Crystal  Space group  System  Theory  Remark  Result
cubic SrCrAmNbO6  F-43m  -  r2SCAN+U  -  hull distance 21 meV/atom; DOS(E_F) 0.08 per eV per atom; band value of the electronic specific heat coefficient 1.9 mJ/(mol K²); ρ 7.71 g/cm3; SOC-corrected formation energy -3.039 eV/atom
orthorhombic ScGa  Cmmm  -  r2SCAN  -  hull distance 36 meV/atom; cohesive energy 4.08 eV/atom; DOS(E_F) 0.44 per eV per atom; band value of the electronic specific heat coefficient 2.06 mJ/(mol K²); ρ 5.12 g/cm3
tetragonal CuCd2GaSe4  I-42m  -  r2SCAN, harmonic, at constant volume  -  harmonic heat capacity C_V at 298 K (r2SCAN) 191.2 J/(mol K)
monoclinic CoFe3N4  Pc  -  PBEsol+DMFT  -  electronic heat capacity coefficient 13.728 mJ/(mol K²)
tetragonal Sc3CoPt2  P4/mmm  under 8 GPa  PBEsol+DMFT  -  electronic heat capacity coefficient 13.632 mJ/(mol K²)
orthorhombic La2Pd2In  Cmmm  -  r2SCAN  -  hull distance 22 meV/atom; cohesive energy 4.57 eV/atom; DOS(E_F) 0.61 per eV per atom; band value of the electronic specific heat coefficient 7.15 mJ/(mol K²); ρ 7.90 g/cm3
a-ZrO2–TiO2–Ta2O5 (69.5 mol% ZrO2, 23.5 mol% TiO2, 7 mol% Ta2O5)  -  -  r2SCAN+rVV10  a learned potential made the glass  vibrational entropy S_vib at 300 K 2.21 k_B per atom; zero-point energy 70.4 meV/atom
cubic Hf2ReRh  Fm-3m  -  r2SCAN  -  hull distance 25 meV/atom; cohesive energy 7.15 eV/atom; DOS(E_F) 0.20 per eV per atom; band value of the electronic specific heat coefficient 1.88 mJ/(mol K²); ρ 15.57 g/cm3; SOC-corrected formation energy -0.717 eV/atom
monoclinic Sr2Pd6GeSb  C2/m  -  r2SCAN  -  hull distance 58 meV/atom; cohesive energy 4.11 eV/atom; DOS(E_F) 0.42 per eV per atom; band value of the electronic specific heat coefficient 9.8 mJ/(mol K²); ρ 7.68 g/cm3; SOC-corrected formation energy -0.647 eV/atom
V2CoNiSi2  R-3m  -  PBEsol+DMFT  -  electronic heat capacity coefficient 57.162 mJ/(mol K²)
rhombohedral SrIrInGa  R3m  -  r2SCAN  -  hull distance 135 meV/atom; cohesive energy 4.06 eV/atom; DOS(E_F) 0.35 per eV per atom; band value of the electronic specific heat coefficient 3.24 mJ/(mol K²); ρ 7.96 g/cm3; SOC-corrected formation energy -0.513 eV/atom
beta-ZnMoO4  -  -  a learned potential, harmonic, at constant volume, without any electrons' part, on a structure that the potential relaxed and DFT didn't  -  lattice specific heat C_v at 298 K (harmonic phonons, ML potential) 111.0 J/(mol K)